Mg<sub>0.35</sub>Al<sub>0.31</sub>Si<sub>0.18</sub>Y<sub>0.16</sub>O<sub>1.415</sub> glass by hybrid DFT (HSE06) (remark: a learned potential made the glass) -> calculated gap with tail states 5.155 eV
RbGeH3 (space group P21/m) by DFT (PBEsol) -> mean electronic relative permittivity 3.850, long-wavelength refractive index (mean over directions) 1.962